Simulation summary

With r2SCAN meta-GGA, we obtain for ErPdTl [#189] a unit cell volume of 193.5 Å³ and a number of atoms in the cell of 9.

With r2SCAN+rVV10, we obtain for CdAlBiTe [#160] a unit cell volume (hexagonal axes) of 409.0 Å³ and a number of formula units Z of 3.

Calculations on Ba<sub>4</sub>ZrS<sub>6</sub> [#167] with r2SCAN meta-GGA yield a unit cell volume (hexagonal axes, 66 atoms) of 1905 Å³.

Calculations on Ce<sub>2</sub>Ir<sub>7</sub> [#166] with r2SCAN meta-GGA yield a unit cell volume (hexagonal axes, 54 atoms) of 953.6 Å³.